First-principles data

* Ni₃SnIn₂ (space group P6̄m2): DFT (r2SCAN) calculated energy band gap 0.00 eV
* Mn₂Fe₂SiP (space group P6̄): DFT (r2SCAN) calculated energy band gap 0.00 eV